DFT results

## MgCu2 (110) (Fd-3m) on InGaAs2 (100) (P-4m2) [zincblende (110)]
r²SCAN+rVV10 results
smallest cross-interface atomic separation: 2.45 Å
interface dipole potential: -0.19 eV

## P21/m HfTe3(001) on C2/m Ga2O3(100)
r²SCAN+rVV10 results
smallest cross-interface atomic separation: 3.31 Å
interface dipole potential: -0.316 eV

## TaN (100) (Fm-3m) on MgB7 (010) (Imma)
r²SCAN+rVV10 results
smallest cross-interface atomic separation: 1.97 Å
interface dipole potential: -0.73 eV

## CuAl2 (110) (I4/mcm) on AlGaN2 (100) (Pmc2_1) [wurtzite (11-20)]
r²SCAN+rVV10 results
smallest cross-interface atomic separation: 1.86 Å
interface dipole potential: 0.212 eV

## NbP (001) (I4_1md) on Fe2B (101) (I4/mcm)
r²SCAN+rVV10 results
smallest cross-interface atomic separation: 2.24 Å

## Fe (100) (Im-3m) on Sr3Sn2O7 (100) (Cmcm)
r²SCAN+rVV10 results
smallest cross-interface atomic separation: 2.02 Å
interface dipole potential: 2.55 eV

## Au (100) (Fm-3m) on SrAs (10-10) (P-62m), lattice match 2
r²SCAN+rVV10 results
smallest cross-interface atomic separation: 2.54 Å
interface dipole potential: 2.39 eV

## Pt2B (0001) (P6_3/mmc) on Mg2Si (111) (Fm-3m)
r²SCAN+rVV10 results
smallest cross-interface atomic separation: 2.49 Å
interface dipole potential: 2.48 eV